compound & symmetry & system & functional & remark & result & expt. \\
\hline
tetragonal GaIn$_2$Pt$_9$ & P4/mmm & - & r2SCAN & - & resistivity times mean free path along worst axis 17.0 ×10⁻¹⁶ Ω m² & - \\
tetragonal AsGeRh$_2$Sr & I4mm & - & r2SCAN & - & nearest neighbours (Rh–Ge) 2.44 Å; nearest neighbours (Rh–As) 2.47 Å; nearest neighbours (Sr–As) 3.27 Å & - \\
tetragonal Ag$_2$GaSe$_4$Tl & I$\bar{4}$ & - & r²SCAN+SOC & - & valence spin splitting 0.00 meV; valence spin splitting coefficient α 0.26 eV Å; conduction spin splitting 0.00 meV; conduction spin splitting coefficient α 0.36 eV Å & - \\
trigonal BaF$_6$GaIn & P3m1 & - & r²SCAN shifted to the HSE06 gap & - & onset of direct absorption at 1 per μm 5.13 eV; calculated onset above band gap 0.32 eV; onset of direct absorption at 10 per μm 5.16 eV; direct absorption at 589 nm 0.00 per μm; efficiency of an ideal solar cell 0.5 μm thick by direct absorption 0.0 % & - \\
RbV2IO8 & C2/m & - & r2SCAN & - & mean electron mass 1.10 m_e & - \\
HfNi2Ga on SiGe(110) & - & - & r2SCAN & - & interface energy 0.49 J/m² & - \\
L12 Rh$_3$Ta & Pm$\bar{3}$m & (1 1 1) surface, 4.4 Å thick film & HSE06 & doubtful: it includes the strain energy of another functional's geometry & surface energy 2.5 J/m2 & - \\
orthorhombic CuScSi$_2$ & Cmcm & - & r2SCAN & - & field gradient Vzz (Sc) 1.31 ×10²¹ V/m²; field gradient's asymmetry (Sc) 0.13; quadrupole coupling size (Sc) 6.95 MHz; highest NQR line (Sc) 1.49 MHz; field gradient Vzz (Cu) -1.06 ×10²¹ V/m²; field gradient's asymmetry (Cu) 0.94 & - \\
orthorhombic lead sulfite & Pnma & - & r2SCAN & - & static permittivity 27 & PbSO3 (phase not stated): static permittivity 17.9 \\
tetragonal AgAlCd$_2$Se$_4$ & I$\bar{4}$2m & calculated at 300 K & r²SCAN+rVV10 & - & lattice thermal conductivity within one 100 nm grain (a) 0.98 W/(m K); lattice thermal conductivity within one 100 nm grain (b) 0.98 W/(m K); lattice thermal conductivity within one 100 nm grain (c) 0.90 W/(m K) & - \\
cubic Al$_2$CoPt & Fm$\bar{3}$m & - & r2SCAN & - & energy of formation -0.8 eV/atom & - \\
tetragonal AgCu$_2$GeSe$_4$ & I$\bar{4}$2m & - & r2SCAN & - & interband ε2 (3 eV) 4.6; interband ε2 (5 eV) 7.0 & - \\